Computed values

## Mg2Co3O8 (P-1)
r²SCAN+U results
VB1–VB2 splitting in the spin channel of the VBM: 0.00 eV

## Mg8Ga2Si (C2/m)
r²SCAN results
imaginary dielectric function ε_2 (interband only) at 3 eV: 14
imaginary dielectric function ε_2 (interband only) at 5 eV: 2.1

## RbLiMoO4 (P63)
PET-OMat-S (machine-learned potential) results
remark: doubtful: the cell is unstable against strain in DFT
shear modulus (VRH average): 7.88 GPa
Young's modulus (Voigt–Reuss–Hill average): 21.13 GPa
elastic modulus C11: 35.74 GPa
elastic modulus C12: 13.89 GPa
elastic modulus C13: 13.05 GPa
elastic modulus C33: 49.92 GPa

## Fe2MnSi (100) (Fm-3m), 2 Fe termination above MnSi and, on the other side, MnSi termination above 2 Fe
r²SCAN results
mean E_surf: 2.23 J/m²
mean tensile surface stress τ (in-plane average): 2.1 N/m

## Ti4NiSi (P4/mcc)
r²SCAN results
unsigned quadrupole coupling constant (QCC) of Ni: 3.89 MHz
highest NQR transition frequency for Ni: 1.94 MHz
electric field gradient V_zz at Si: 3.78 ×10²¹ V/m²
quadrupole asymmetry parameter for silicon: 0.00

## Sm4GaSbS9 (Aea2)
r²SCAN results
valence-band separation E_v1 − E_v2: 0.00 eV

## amorphous Si0.92B0.08O0.12N1.23
r²SCAN+rVV10 results
remark: a learned potential made the glass
longitudinal acoustic (LA) sound velocity v_LA: 9.72 km s⁻¹
transverse sound velocity: 5.61 km s⁻¹

## TiZr2S3Se3 (P3m1)
r²SCAN+D3(BJ) results
remark: doubtful
electron effective mass: 0.93 m_e

## LiCa7Ge3H3 (Pnma), V_Ge, on the 4c site with fractional coordinates (0.39, 0.25, 0.42)
r²SCAN with HSE06 band edges results
remark: further charges may be stable
(+3/+2) level relative to the valence band maximum: 0.08 eV
(+3/+2) level's depth below the conduction band minimum: 1.16 eV
(+2/+1) level relative to the valence band maximum: 1.19 eV
(+2/+1) level's depth below the conduction band minimum: 0.05 eV
(+1/0) level relative to the valence band maximum: 1.23 eV
(+1/0) level's depth below the conduction band minimum: 0.01 eV

## β1-potassium hexafluorouranate(IV)
r²SCAN+U results
vibrational Helmholtz free energy at 50 K: 41 meV atom⁻¹
vibrational Helmholtz free energy at 100 K: 38 meV atom⁻¹
vibrational Helmholtz free energy at 200 K: 24 meV atom⁻¹
vibrational Helmholtz free energy at 298 K: -1 meV atom⁻¹
vibrational Helmholtz free energy at 600 K: -117 meV atom⁻¹
vibrational Helmholtz free energy at 1000 K: -330 meV atom⁻¹

## SrZnO2 (strontium zinc oxide) (P3_121)
r²SCAN results
mean on-site force constant Φ_ii of Sr: 117 N/m
mean on-site force constant Φ_ii of Zn: 196 N/m
mean on-site force constant Φ_ii of O: 155 N/m

## SrDy2S4 (Pnma), absolute temperature 600 K
r²SCAN results
third-order anharmonic force in classically sampled thermal configurations as a percent of the harmonic force: 25
percentage contribution of four-phonon processes to the scattering of heat-carrying phonons: 14
percentage contribution of tunneling to thermal conductivity: 20

## C28H32B2N8O2S4U (P-1)
r²SCAN+rVV10 results
valence-band separation E_v1 − E_v2: 0.08 eV

## Fr2BaZn3F12 (R-3m)
r²SCAN results
volume per atom: 16.8 Å³/atom

## Na2PuCl5 (Cmcm)
r²SCAN+rVV10 results
distance to the convex hull: 84 meV atom⁻¹
cohesive energy per atom: 3.81 eV atom⁻¹
density: 3.20 g/cm³
energy of formation including the spin-orbit interaction: -2.230 eV atom⁻¹

## Ba2NbVS6 (C2/m)
r²SCAN results
VB1–VB2 splitting in the spin channel of the VBM: 0.04 eV

## Mg6GeO8 (Fm-3m)
SCAN+rVV10 results
volume per atom: 9.7 Å³/atom

## Ba2AcMoO6 (P2_1/c)
r²SCAN+U results
magnetization M: 0.10 μB per atom

## CsAgPaTe4 (P2_1/m)
r²SCAN+rVV10 results
cesium 5p occupation number per atom: 6.0
DOS-weighted average of E − E_F over occupied Cs 5p states: -9.22 eV
silver 4d occupation number per atom: 9.8
DOS-weighted average of E − E_F over occupied Ag 4d states: -4.96 eV
protactinium 6d occupation number per atom: 2.9
protactinium 5f occupation number per atom: 1.8

## Sc3NbPt12 (P4/mmm)
r²SCAN results
ΔH_f: -1.03 eV atom⁻¹

## WZr2S4Se2 (P-6m2)
r²SCAN+D3(BJ) results
density: 5.400 g/cm³
⟨d_NN⟩: 2.559 angstrom
a-axis length: 3.473 angstrom
c: 19.21 angstrom
mean distance d_avg of the 6 nearest atoms from the Zr site: 2.557 angstrom

## La4CuNiO8 (C2/m)
r²SCAN+U results
distance to the convex hull: 27 meV atom⁻¹
density: 7.05 g/cm³

## YAgSeS (P3m1), +1% biaxial strain parallel to (0001)
CHGNet 0.3.0 (machine-learned potential) results
strain energy: 0.662 meV atom⁻¹
mean in-plane stress (negative in compression): 0.423 GPa

## La3BiO3 (C2/m)
r²SCAN results
high-frequency relative permittivity: 8.90
ionic dielectric constant ε_ion: 19.8
refractive index (RI): 2.98
birefringence Δn: 0.726
below-gap reflectance: 0.248
electronic polarizability: 27.3 Å³ per formula unit